Calculated properties

When IrCo8S8 (space group Fm-3m, cubic) is calculated with r2SCAN meta-GGA, the field gradient Vzz (Co) is -3.24 ×10²¹ V/m², the field gradient's asymmetry (Co) is 0.14, the quadrupole coupling size (Co) is 32.9 MHz and the highest NQR line (Co) is 7.03 MHz.
When Cu2RhMg (space group I-4m2, tetragonal) is calculated with r2SCAN meta-GGA, the field gradient Vzz (Mg) is -0.64 ×10²¹ V/m², the field gradient's asymmetry (Mg) is 0.00, the quadrupole coupling size (Mg) is 3.09 MHz, the highest NQR line (Mg) is 0.927 MHz, the field gradient Vzz (Rh) is 3.91 ×10²¹ V/m² and the field gradient's asymmetry (Rh) is 0.00.